Simulation summary

With r2SCAN, we obtain for Zn$_{3}$Al$_{2}$S$_{6}$ (R3) (T = 300 K) a median free path of the heat carriers of 240 nm, a median phonon group velocity (heat-carrying modes) of 2.8 km/s and a median lifetime of the phonons responsible for heat conduction of 65 ps.
Calculations on Y$_{6}$PdBr$_{10}$ (P-1) (T = 600 K) with r2SCAN+rVV10 yield a median free path of the heat carriers of 13 nm, a median phonon group velocity (heat-carrying modes) of 1.6 km/s and a median lifetime of the phonons responsible for heat conduction of 7.1 ps.
With r2SCAN+rVV10, we obtain for Y$_{2}$Se$_{3}$ (Fddd) (T = 600 K) a median free path of the heat carriers of 28 nm, a median phonon group velocity (heat-carrying modes) of 2.1 km/s and a median lifetime of the phonons responsible for heat conduction of 11 ps.
With r2SCAN, we obtain for Rb2TiO3 (Cmce) (at 300 K) a median free path of the heat carriers of 6.3 nm, a median phonon group velocity (heat-carrying modes) of 2.1 km/s and a median lifetime of the phonons responsible for heat conduction of 3.1 ps.
With r2SCAN+U, we obtain for CuMnO2 (C2/m) (at 600 K) a median free path of the heat carriers of 25 nm, a median phonon group velocity (heat-carrying modes) of 3.6 km/s and a median lifetime of the phonons responsible for heat conduction of 6.3 ps.
Calculations on Ba$_{4}$Au$_{2}$AsP (P2/m) (T = 300 K) with r2SCAN+rVV10 yield a median free path of the heat carriers of 11 nm, a median phonon group velocity (heat-carrying modes) of 1.3 km/s and a median lifetime of the phonons responsible for heat conduction of 7.7 ps.
Calculations on MnRh$_{2}$S$_{4}$ (Fd-3m) (T = 300 K) with r2SCAN yield a median free path of the heat carriers of 190 nm, a median phonon group velocity (heat-carrying modes) of 2.9 km/s and a median lifetime of the phonons responsible for heat conduction of 60 ps.
Calculations on LaAuOS (Cmme) (T = 300 K) with r2SCAN yield a median free path of the heat carriers of 15 nm, a median phonon group velocity (heat-carrying modes) of 1.7 km/s and a median lifetime of the phonons responsible for heat conduction of 9.4 ps.
Calculations on K2MgZr2Se6 (C2/m) (at 300 K) with r2SCAN+rVV10 yield a median free path of the heat carriers of 14 nm, a median phonon group velocity (heat-carrying modes) of 2.1 km/s and a median lifetime of the phonons responsible for heat conduction of 6.5 ps.
Calculations on Rb$_{2}$CdCl$_{2}$F$_{2}$ (I4/mmm) (T = 300 K) with r2SCAN+rVV10 yield a median free path of the heat carriers of 16 nm, a median phonon group velocity (heat-carrying modes) of 2.0 km/s and a median lifetime of the phonons responsible for heat conduction of 6.8 ps.
Calculations on Ta$_{2}$VO$_{6}$ (C2/m) (T = 600 K) with r2SCAN+U yield a median free path of the heat carriers of 9.6 nm, a median phonon group velocity (heat-carrying modes) of 2.8 km/s and a median lifetime of the phonons responsible for heat conduction of 3.4 ps.
With r2SCAN, we obtain for monoclinic Lu2O3 (C2/m) (at 600 K) a median free path of the heat carriers of 13 nm, a median phonon group velocity (heat-carrying modes) of 2.7 km/s and a median lifetime of the phonons responsible for heat conduction of 4.7 ps.
Calculations on NbO$_{2}$ (C2/m) (T = 600 K) with r2SCAN yield a median free path of the heat carriers of 22 nm, a median phonon group velocity (heat-carrying modes) of 3.0 km/s and a median lifetime of the phonons responsible for heat conduction of 5.2 ps.
With r2SCAN, we obtain for ordered Sn$_{0.5}$Ge$_{0.5}$O$_{2}$ (Cmmm) (T = 600 K) a median free path of the heat carriers of 25 nm, a median phonon group velocity (heat-carrying modes) of 4.2 km/s and a median lifetime of the phonons responsible for heat conduction of 5.4 ps.
With r2SCAN, we obtain for Cu2ZnGeSe4 (I-4) (at 300 K) a median free path of the heat carriers of 170 nm, a median phonon group velocity (heat-carrying modes) of 2.4 km/s and a median lifetime of the phonons responsible for heat conduction of 54 ps.
With r2SCAN, we obtain for FePdOTe (P4/nmm) (at 300 K) a median free path of the heat carriers of 5.9 nm, a median phonon group velocity (heat-carrying modes) of 2.5 km/s and a median lifetime of the phonons responsible for heat conduction of 2.3 ps.
With r2SCAN+U, we obtain for BaCo$_{2}$(AsO$_{4}$)$_{2}$ (R-3) (T = 300 K) a median free path of the heat carriers of 14 nm, a median phonon group velocity (heat-carrying modes) of 2.4 km/s and a median lifetime of the phonons responsible for heat conduction of 6.3 ps.
With r2SCAN, we obtain for GeNb$_{2}$O$_{6}$ (R3m) (T = 300 K) a median free path of the heat carriers of 21 nm, a median phonon group velocity (heat-carrying modes) of 2.8 km/s and a median lifetime of the phonons responsible for heat conduction of 4.8 ps.
Calculations on Ta (P-421m) (at 300 K) with r2SCAN yield a median free path of the heat carriers of 39 nm, a median phonon group velocity (heat-carrying modes) of 1.9 km/s and a median lifetime of the phonons responsible for heat conduction of 19 ps.
With r2SCAN, we obtain for Sr$_{3}$Ge$_{2}$O$_{7}$ (I4/mmm) (T = 600 K) a median free path of the heat carriers of 13 nm, a median phonon group velocity (heat-carrying modes) of 3.6 km/s and a median lifetime of the phonons responsible for heat conduction of 3.7 ps.
With r2SCAN+rVV10, we obtain for Ca$_{2}$MgAs$_{2}$ (Cmc2$_{1}$) (T = 300 K) a median free path of the heat carriers of 24 nm, a median phonon group velocity (heat-carrying modes) of 2.6 km/s and a median lifetime of the phonons responsible for heat conduction of 9.1 ps.
With r2SCAN, we obtain for Sr$_{6}$TaO$_{8}$ (Fm-3m) (T = 300 K) a median free path of the heat carriers of 17 nm, a median phonon group velocity (heat-carrying modes) of 2.9 km/s and a median lifetime of the phonons responsible for heat conduction of 6.3 ps.
With r2SCAN, we obtain for MgIn$_{2}$TiO$_{6}$ (R3) (T = 300 K) a median free path of the heat carriers of 81 nm, a median phonon group velocity (heat-carrying modes) of 3.5 km/s and a median lifetime of the phonons responsible for heat conduction of 19 ps.
With r2SCAN, we obtain for GaSi$_{3}$C$_{3}$N (Pm) (T = 600 K) a median free path of the heat carriers of 180 nm, a median phonon group velocity (heat-carrying modes) of 5.8 km/s and a median lifetime of the phonons responsible for heat conduction of 29 ps.